Formula & Symmetry & Theory & Result \\
\hline
monoclinic C₁₅H₁₆N₄O₂ & Cc, monoclinic & r²SCAN+rVV10 shifted to the HSE06 gap & n(589 nm) at 47° from the a axis 1.61; n_b(589 nm) 1.75; principal index of refraction at λ = 589 nm with vibration direction 26° from c 1.83 \\
Na2S3 & C2/c & r²SCAN shifted to the HSE06 gap & principal index of refraction at λ = 589 nm with vibration direction 37° from c 1.85; n_b(589 nm) 2.16; n(589 nm) at 48° from the a axis 2.51 \\
BaFe(SeO4)2 & P-1 & r²SCAN+U shifted to the HSE06 gap & refractive index (589 nm, nearly ⊥ ab plane) 1.82; refractive index at 589 nm in a direction 23° from the b axis 1.88; n(589 nm) at 51° from the a axis 1.88 \\
hexagonal RbAmO₂(CO₃) & P6₃/mmc, hexagonal & r²SCAN shifted to the HSE06 gap & ordinary-ray index of refraction at a wavelength of 589 nm 1.84; real part of the refractive index for E ∥ c at 589 nm 1.92 \\
monoclinic Y₂OI₃ & C2/m, monoclinic & r²SCAN+rVV10 shifted to the HSE06 gap & n(589 nm) at 11° from the a axis 1.41; principal index of refraction at λ = 589 nm with vibration direction 32° from c 2.49; n_b(589 nm) 2.52 \\
tetragonal Rb₂Na₂SeS & P4mm, tetragonal & r²SCAN+rVV10 shifted to the HSE06 gap & ordinary-ray index of refraction at a wavelength of 589 nm 1.96; real part of the refractive index for E ∥ c at 589 nm 1.99 \\
triclinic FeVO₄ & P1̄, triclinic & r²SCAN+U+rVV10 shifted to the HSE06 gap & n(589 nm) at 47° from the a axis 2.29; refractive index at 589 nm in a direction 36° from the b axis 2.35; principal index of refraction at λ = 589 nm with vibration direction 36° from c 2.43 \\
monoclinic Cs₄KReO₆ & C2/m, monoclinic & r²SCAN shifted to the HSE06 gap & index of refraction for 589 nm light polarized perpendicular to the bc-plane 2.04; n_b(589 nm) 2.05; real part of the refractive index for E ∥ c at 589 nm 2.06 \\
triclinic La₂S₆O₂₁ & P1̄, triclinic & r²SCAN shifted to the HSE06 gap & principal index of refraction at λ = 589 nm with vibration direction 38° from c 1.60; n(589 nm) at 30° from the a axis 1.60; refractive index n for 589 nm light polarised nearly perpendicular to (010) 1.61 \\
orthorhombic RbNaPtS₂ & Cmc2₁, orthorhombic & r²SCAN shifted to the HSE06 gap & refractive index n_a at 589 nm 2.80; n_b(589 nm) 2.20; real part of the refractive index for E ∥ c at 589 nm 2.26 \\
PmLuSe3 & Cmcm & r²SCAN+rVV10 shifted to the HSE06 gap & refractive index n_a at 589 nm 3.25; n_b(589 nm) 3.08; real part of the refractive index for E ∥ c at 589 nm 3.02 \\
tetragonal LaBiO₂Br₂ & P4mm, tetragonal & r²SCAN+rVV10 shifted to the HSE06 gap & ordinary-ray index of refraction at a wavelength of 589 nm 2.42; real part of the refractive index for E ∥ c at 589 nm 2.29 \\
NiTaO(PO4)2 & Pnma & r²SCAN+U shifted to the HSE06 gap & refractive index n_a at 589 nm 1.81; n_b(589 nm) 2.25; real part of the refractive index for E ∥ c at 589 nm 1.81 \\
monoclinic CaMo(PO₄)₂ & C2/m, monoclinic & r²SCAN+U shifted to the HSE06 gap & n_b(589 nm) 1.83; principal index of refraction at λ = 589 nm with vibration direction 13° from c 1.85; n(589 nm) at 15° from the a axis 2.02 \\
triclinic C₁₄H₁₄N₂S₃ & P1̄, triclinic & r²SCAN+rVV10 shifted to the HSE06 gap & n(589 nm) at 25° from the a axis 1.76; principal index of refraction at λ = 589 nm with vibration direction 45° from c 1.92; refractive index at 589 nm in a direction 38° from the b axis 2.54 \\
rhombohedral TlPbBr₃ & R3c, rhombohedral & r²SCAN shifted to the HSE06 gap with spin–orbit coupling & ordinary-ray index of refraction at a wavelength of 589 nm 2.48; real part of the refractive index for E ∥ c at 589 nm 2.38 \\
orthorhombic Na₂LaTcN₄ & Pmn2₁, orthorhombic & r²SCAN shifted to the HSE06 gap & refractive index n_a at 589 nm 2.73; n_b(589 nm) 2.45; real part of the refractive index for E ∥ c at 589 nm 2.52 \\
orthorhombic RbK₂H₃ & Immm, orthorhombic & r²SCAN shifted to the HSE06 gap & refractive index n_a at 589 nm 1.63; n_b(589 nm) 1.64; real part of the refractive index for E ∥ c at 589 nm 1.63 \\
Ag3CuS2 & I41/a & r²SCAN shifted to the HSE06 gap & ordinary-ray index of refraction at a wavelength of 589 nm 3.40; real part of the refractive index for E ∥ c at 589 nm 3.19 \\
trigonal AcCr(PO₄)₂ & P3̄, trigonal & r²SCAN+U shifted to the HSE06 gap & ordinary-ray index of refraction at a wavelength of 589 nm 1.78; real part of the refractive index for E ∥ c at 589 nm 1.80 \\
orthorhombic OsF₆ & - & r²SCAN+rVV10 shifted to the HSE06 gap & refractive index n_a at 589 nm 0.04; n_b(589 nm) 1.41; real part of the refractive index for E ∥ c at 589 nm 1.07 \\
monoclinic CH₂HgN₅ & P2₁/c, monoclinic & r²SCAN+rVV10 shifted to the HSE06 gap & principal index of refraction at λ = 589 nm with vibration direction 16° from c 1.70; n(589 nm) at 30° from the a axis 2.03; n_b(589 nm) 2.13 \\
tetragonal NaZn₂GaS₄ & I4̄2m, tetragonal & r²SCAN shifted to the HSE06 gap & ordinary-ray index of refraction at a wavelength of 589 nm 2.28; real part of the refractive index for E ∥ c at 589 nm 2.27 \\
orthorhombic RaMnS₂ & Cmcm, orthorhombic & r²SCAN+rVV10 shifted to the HSE06 gap & refractive index n_a at 589 nm 2.40; n_b(589 nm) 2.42; real part of the refractive index for E ∥ c at 589 nm 2.39 \\
Cs3O(NO2) & I4cm & r²SCAN shifted to the HSE06 gap & ordinary-ray index of refraction at a wavelength of 589 nm 1.58; real part of the refractive index for E ∥ c at 589 nm 1.55 \\
orthorhombic Cs₂BeCrSe₄ & Fddd, orthorhombic & r²SCAN+rVV10 shifted to the HSE06 gap & refractive index n_a at 589 nm 1.89; n_b(589 nm) 2.55; real part of the refractive index for E ∥ c at 589 nm 2.28 \\
hexagonal SrZr₆O₂F₂₂ & P6₃mc, hexagonal & r²SCAN shifted to the HSE06 gap & ordinary-ray index of refraction at a wavelength of 589 nm 1.70; real part of the refractive index for E ∥ c at 589 nm 1.65 \\
monoclinic Ru₂O₅ & C2/m, monoclinic & r²SCAN shifted to the HSE06 gap & refractive index at 589 nm for light polarized almost perpendicular to the bc plane 3.57; n_b(589 nm) 4.17; principal index of refraction at λ = 589 nm with vibration direction 6° from c 6.17 \\
monoclinic MnO(SeO₄) & C2/c, monoclinic & r²SCAN+U shifted to the HSE06 gap & n(589 nm) at 4° from the a axis 2.41; n_b(589 nm) 2.57; refractive index (589 nm, nearly ⊥ ab plane) 3.04 \\
rhombohedral Fr₂Cu₃SnF₁₂ & R3̄m, rhombohedral & r²SCAN shifted to the HSE06 gap & ordinary-ray index of refraction at a wavelength of 589 nm 1.53; real part of the refractive index for E ∥ c at 589 nm 1.46 \\
Na2TlLaCl6 & R3 & r²SCAN+rVV10 shifted to the HSE06 gap & ordinary-ray index of refraction at a wavelength of 589 nm 1.76; real part of the refractive index for E ∥ c at 589 nm 1.74 \\
trigonal BiInTeO₆ & P3̄1c, trigonal & r²SCAN shifted to the HSE06 gap & ordinary-ray index of refraction at a wavelength of 589 nm 2.19; real part of the refractive index for E ∥ c at 589 nm 2.17 \\